Computed values

SrMn(CO3)2 in P63/m
functional: HSE06, on the structure from r2SCAN+U
high-frequency dielectric constant ε_∞: 2.71

Cu3NbSe3S in R3m
functional: DFT-r2SCAN
high-frequency dielectric constant ε_∞: 6.76
ε_ionic: 0.28
refractive index: 2.60
birefringence magnitude: 0.027
electronic zero-frequency reflectivity R(0): 0.197
α_e: 27.8 Å³ per formula unit

gamma-cesium lead chloride
functional: DFT-HSE06
high-frequency dielectric constant ε_∞: 3.42
refractive index: 1.85
birefringence magnitude: 0.032
electronic zero-frequency reflectivity R(0): 0.089
α_e: 18.4 Å³ per formula unit

Sr2YNi2AlO7 in Ima2
functional: r2SCAN+U and HSE06
high-frequency dielectric constant ε_∞: 3.73
ε_ionic: 10.1
refractive index: 1.93
birefringence magnitude: 0.090
electronic zero-frequency reflectivity R(0): 0.101
α_e: 19.0 Å³ per formula unit

GeSi2As3 in C2/m
functional: r2SCAN and r2SCAN+rVV10
high-frequency dielectric constant ε_∞: 10.2
ε_ionic: 0.66
refractive index: 3.20
birefringence magnitude: 0.462
electronic zero-frequency reflectivity R(0): 0.274
α_e: 25.1 Å³ per formula unit

Cu2MgMn3O8 in P4332
functional: DFT-HSE06
high-frequency dielectric constant ε_∞: 11.0
refractive index: 3.32
birefringence magnitude: 0.000
electronic zero-frequency reflectivity R(0): 0.288
α_e: 26.2 Å³ per formula unit

Si3As4 in P-43m
functional: DFT-HSE06
high-frequency dielectric constant ε_∞: 12.7
refractive index: 3.57
birefringence magnitude: 0.000
electronic zero-frequency reflectivity R(0): 0.316
α_e: 28.8 Å³ per formula unit

Se2O2F2 in C2
functional: DFT-HSE06
high-frequency dielectric constant ε_∞: 3.84
refractive index: 1.96
birefringence magnitude: 0.417
electronic zero-frequency reflectivity R(0): 0.105
α_e: 10.9 Å³ per formula unit